{"formula": "Ba5P2O2", "sg": "Fmmm", "xc": "r2SCAN+rVV10", "Vzz(P) [×10²¹ V/m²]": -1.55, "asymmetry parameter of the electric field gradient at P": 0.15}
{"formula": "La-Pd compound LaPd", "sg": "Cmcm", "xc": "PBEsol", "remark": "without LO-TO splitting", "highest Γ-point phonon frequency [cm-1]": 125}
{"formula": "Ca-Ir-Pd-Ga compound CaIrPdGa2", "sg": "P4/nmm", "xc": "r²SCAN", "heat of formation [eV per atom]": -0.74}
{"formula": "CsNdO2 (cesium neodymium oxide)", "sg": "P63/mmc", "xc": "r²SCAN", "depth of the in-gap state of the self-trapped hole [eV]": 1.28, "hole self-trapping energy [eV]": 0.457}
{"formula": "Rb2Hg(SeO3)2", "sg": "R-3m", "xc": "r²SCAN", "298 K rms displacement ⟨u_c²⟩^(1/2) of oxygen atoms [Å]": 0.154, "O RMS displacement ⊥ c at 298 K [Å]": 0.153}
{"formula": "CaVSi4O11", "sg": "Pna21", "xc": "r2SCAN+U", "distance between the nearest vanadium and oxygen atoms [Å]": 1.58, "distance between the nearest silicon and oxygen atoms [Å]": 1.59, "distance between the nearest calcium and oxygen atoms [Å]": 2.28}
{"formula": "skutterudite cobalt triarsenide", "sg": "Im-3", "xc": "BEEF-vdW", "heat of formation [eV per atom]": -0.20}
{"formula": "Sc-Rh-In compound Sc4Rh5In", "sg": "P4/mmm", "xc": "r²SCAN", "C_abs/V of a small sphere in water (400–700 nm) [μm²/μm³]": 20, "C_abs/V of a small sphere in water (700–1350 nm) [μm²/μm³]": 5.9}